Simulation summary

crystal & symmetry & method & remark & result \\
\hline
amorphous Te$_{67}$Si$_{33}$ & - & r²SCAN+rVV10 & a learned potential made the glass & mass density ρ$_m$ 4.340 g/cm³; elastic modulus 16.452 GPa; mean coordination number 2.673; bond length (mean) 2.542 Å; per-atom formation energy 0.019 eV per atom \\
NaInBr$_4$ & I-4 & r²SCAN & - & mass per unit volume 3.210 g/cm³; nearest-neighbor distance averaged over all atoms 2.588 Å; cell length a 7.610 Å; c-axis lattice parameter 8.171 Å; mean first-shell distance ⟨R⟩ for the Br site 2.525 Å \\